Simulation summary

r²SCAN gives Hf₂C (P-3m1, #164) a worst-axis ρ_0λ of 25.4 ×10⁻¹⁶ Ω m².

r²SCAN predicts that Ba4Y2Cu6O13 (Pmmm) (at 300 K) has a median v_g of heat-carrying phonons along the κ_max direction of 2.1 km s⁻¹ and a median lifetime of heat-carrying phonons along the direction of highest thermal conductivity of 2.2 ps.

r²SCAN predicts that the (411) surface of Ca3Rh4Sn4 (I-43m) has a surface formation energy of 1.1 J m⁻².

HSE06+D3(BJ) predicts that C₁₄H₁₀N₄O₄ (P-1, #2) (-2.4% uniaxial strain along [100], other dimensions held) has a calculated energy gap of 4.2 eV.

r²SCAN predicts that PdPtZnIn (F-43m, #216) has an interband part of Im ε(ω) at a photon energy of 3 eV of 5.7 and an interband part of Im ε(ω) at a photon energy of 5 eV of 7.8.

r2SCAN+SOC predicts that MgCd₂O₃ (Cmc2₁, #36) (remark: The undoped crystal's own electrons and holes change the coefficient by 10 μV/K or more up to 10¹⁸ per cm³ at 900 K, and the second set's often at heavier doping and lower temperature too. Those values hang on the gap, and on giving electrons and holes the same relaxation time. r2SCAN usually makes a gap too narrow. HSE06 gives these bands a gap of 2.27 eV) has an undoped a-axis Seebeck coefficient at 900 K of -632 μV K⁻¹, a thermoelectric power of the undoped crystal parallel to the b axis at 900 K of -627 μV K⁻¹ and a Seebeck coefficient along c at zero doping and T = 900 K of -645 μV K⁻¹.

HSE06 predicts that the (120) surface plane of Cu₂CdSiS₄ (Pmn2₁, #31) (top layer CuS, then CdS and S, from the bulk band edges) has a valence band maximum below the vacuum level of 5.7 eV.

r2SCAN+rVV10 gives Pm-3m LaPb3(100) on P42/mnm MgTa2O6(101) a shortest nearest-neighbor distance across the interface of 2.30 Å and an interface dipole Δ of -0.56 eV.

r2SCAN+U+rVV10 gives W2OF8 (P1) a ratio of bulk modulus to shear modulus of 1.69, a v_l of 2.80 km s⁻¹, a shear sound velocity of 1.61 km s⁻¹, a mean sound speed of 1.79 km s⁻¹, a characteristic Debye temperature Θ of 225 K and a minimum lattice thermal conductivity of 0.60 W m-1 K-1.

HSE06 gives CrTiHfN₃ (Imm2, #44) a volume of 10 A^3/atom.

r²SCAN gives CaAgSn2S4 (P2/m) a width of the hyperbolic region of 0.00 eV and an average interband ε₂ between 800 and 2500 nm of 5.3.

r2SCAN+rVV10 gives La₃Pd₄Ga₇ (C2/m, #12) an enthalpy of formation of -0.8 eV atom⁻¹.